Simulation summary

According to r2SCAN meta-GGA, ordered W0.875Mo0.125 in Im-3m has a mean linear thermal expansion at 300 K of 4.3 ppm/K, a mean linear thermal expansion from 300 to 1000 K of 4.6 ppm/K, a fully quasi harmonic thermal expansion at 300 K of 4.4 ppm/K, a mean Gruneisen parameter at 300 K of 1.63, a thermal pressure at 300 K of 4.1 MPa/K and a zero point swelling of 0.17 % of volume.
According to r2SCAN meta-GGA, thiospinel Rh2CoS4 in Fd-3m has a mean linear thermal expansion at 300 K of 5.7 ppm/K, a mean linear thermal expansion from 300 to 1000 K of 6.4 ppm/K, a fully quasi harmonic thermal expansion at 300 K of 5.8 ppm/K, a mean Gruneisen parameter at 300 K of 0.84, a thermal pressure at 300 K of 1.8 MPa/K and a zero point swelling of 0.42 % of volume.
At the r2SCAN meta-GGA level, Al16Pd7Sc6 in Fm-3m shows a mean linear thermal expansion at 300 K of 11.6 ppm/K, a mean linear thermal expansion from 300 to 1000 K of 12.5 ppm/K, a fully quasi harmonic thermal expansion at 300 K of 12.3 ppm/K, an electrons part of thermal expansion of 0.1 ppm/K, a mean Gruneisen parameter at 300 K of 1.82 and a thermal pressure at 300 K of 4.2 MPa/K.
At the r2SCAN meta-GGA level, PtGe2 in Pnnm shows a mean linear thermal expansion at 300 K of 14.2 ppm/K, a fully quasi harmonic thermal expansion at 300 K of 25.0 ppm/K, an electrons part of thermal expansion of 0.3 ppm/K, a mean Gruneisen parameter at 300 K of 2.04, a thermal pressure at 300 K of 4.6 MPa/K and a zero point swelling of 0.44 % of volume.
According to r2SCAN meta-GGA, Au2SrO4 in I41/a has a mean linear thermal expansion at 300 K of 8.6 ppm/K, a mean linear thermal expansion from 300 to 1000 K of 9.7 ppm/K, a fully quasi harmonic thermal expansion at 300 K of 8.9 ppm/K, a mean Gruneisen parameter at 300 K of 1.14, a thermal pressure at 300 K of 2.6 MPa/K and a zero point swelling of 0.62 % of volume.
At the r2SCAN meta-GGA level, La5Sn3 in P63/mcm shows a mean linear thermal expansion at 300 K of 9.8 ppm/K, a fully quasi harmonic thermal expansion at 300 K of 10.2 ppm/K, a mean Gruneisen parameter at 300 K of 1.15, a thermal pressure at 300 K of 1.4 MPa/K, a zero point swelling of 0.19 % of volume and a volume at 300 K of 35.09 Å³/atom.
At the r2SCAN meta-GGA level, InTi2N in P63/mmc shows a mean linear thermal expansion at 300 K of 9.1 ppm/K, a mean linear thermal expansion from 300 to 1000 K of 10.5 ppm/K, a fully quasi harmonic thermal expansion at 300 K of 9.6 ppm/K, an electrons part of thermal expansion of 0.2 ppm/K, a mean Gruneisen parameter at 300 K of 1.62 and a thermal pressure at 300 K of 3.9 MPa/K.